DFT results

Calculations on PbIn2S4 (Pnma) with r²SCAN+rVV10 yield a formation energy per atom of -0.77 eV atom⁻¹.

With r²SCAN+rVV10, we obtain for Hf6Nb2CrIn3 (Cmmm) a formation energy per atom of -0.14 eV atom⁻¹.

With r2SCAN, we obtain for Rb4Mg3H10 (I4/mmm) a formation energy per atom of -0.33 eV atom⁻¹.

With PBEsol, we obtain for ordered AuAlS0.5Te0.5Se (C2) a formation energy per atom of -0.43 eV atom⁻¹.

Calculations on La6Co13In (I4/mcm) with r2SCAN yield a formation energy per atom of -0.09 eV atom⁻¹.

With r2SCAN, we obtain for CoPd2Ag (R-3m) a formation energy per atom of 0.03 eV atom⁻¹.

Calculations on YScSb (I4/mmm) with N12 yield a formation energy per atom of -0.88 eV atom⁻¹.

Calculations on K(NH3)2I (C2/c) with r²SCAN+rVV10 yield a formation energy per atom of -0.62 eV atom⁻¹.

Calculations on a disordered solid solution of CaRh0.5Zr0.5O3 (Pnma) with r2SCAN yield a formation energy per atom of -2.72 eV atom⁻¹.

Calculations on KLiPuBr5 (C2/c) with r²SCAN+U yield a formation energy per atom of -1.92 eV atom⁻¹.

In the lab, Ir2S3 (Pbcn) shows a formation enthalpy of -234 kJ/mol. Calculations on Ir2S3 (Pbcn) with OFR2 yield a formation energy per atom of -0.45 eV atom⁻¹.

With r²SCAN+rVV10, we obtain for Ba2SrSn2Sb4 (C2/m) a formation energy per atom of -0.80 eV atom⁻¹.

Calculations on Be5Hf (P6/mmm) with RPA@r²SCAN yield a formation energy per atom of -0.22 eV atom⁻¹.

Calculations on CaInP (P3m1) with PET-OMAD-S (machine-learned potential) yield a formation energy per atom of -0.68 eV atom⁻¹.

With r2SCAN, we obtain for KAgPtF6 (P312) a formation energy per atom of -1.89 eV atom⁻¹.

With r2SCAN, we obtain for Ag3Sc3AlS8 (R-3m) a formation energy per atom of -1.28 eV atom⁻¹.